{"compound": "Ba3Mg2Cu2As4", "space_group": "P-3m1", "method": "SevenNet-l3i5 (machine-learned potential)", "volume of the conventional unit cell (Z = 1) [Å³]": 292.0, "volume per atom [Å³]": 26.55}
{"compound": "LiAuI4", "space_group": "P2_1/c", "method": "optB86b-vdW", "volume of the conventional unit cell [Å³]": 394.2, "number of atoms in the cell": 12}
{"compound": "ThP2S6", "space_group": "P42/m", "method": "r2SCAN+rVV10", "volume of the conventional unit cell [Å³]": 470.9, "number of formula units Z": 2}
{"compound": "FeCu2", "space_group": "Fmmm", "method": "PET-OMat-S (machine-learned potential)", "remark": "not the ground state", "volume of the conventional unit cell (Z = 4) [Å³]": 142.2}
{"compound": "HfTiZn", "space_group": "P4/nmm", "method": "HISS+SOC", "volume of the conventional unit cell [Å³]": 107.5, "number of formula units Z": 2, "volume per atom [Å³]": 17.91}
{"compound": "Ti2Mo2S5Te3", "space_group": "P3m1", "method": "r2SCAN+D3(BJ)-ATM", "volume of the conventional unit cell [Å³]": 257.6, "number of formula units Z": 1}
{"compound": "YNi4Ga2Al", "space_group": "R-3m", "method": "DFT-PBEsol", "volume of the conventional unit cell (hexagonal axes, 24 atoms) [Å³]": 335.5, "volume per atom [Å³]": 13.98}
{"compound": "TiMnO4", "space_group": "Cmmm", "method": "DFT-PBE", "volume of the conventional unit cell [Å³]": 121.0, "number of formula units Z": 2}
{"compound": "KV3Si6O17", "space_group": "C2/m", "method": "r2SCAN+U+rVV10", "volume of the conventional unit cell (108 atoms) [Å³]": 1310}
{"compound": "TeCr3O8", "space_group": "Pm", "method": "DFT-PBE", "volume of the conventional unit cell [Å³]": 139.8, "number of atoms in the cell": 12}
{"compound": "Rb3Tl3CaCl8", "space_group": "R-3m", "method": "r2SCAN+rVV10", "volume of the conventional unit cell (hexagonal axes) [Å³]": 1576, "number of atoms in the cell": 45}
{"compound": "VCoSi", "space_group": "F-43m", "method": "DFT-PBEsol", "volume of the conventional unit cell (12 atoms) [Å³]": 155.3}